DFT results

α-Cu3V2O8 [P-1] was studied in hybrid DFT (HSE06), where its thermal-conductivity-weighted median phonon mean free path at 300 K from HSE06 BTE calculations equals 25.5 nm and its τ_4ph⁻¹/τ_tot⁻¹ for heat-carrying phonons at T = 300 K (HSE06, Boltzmann equation) equals 10.2 %.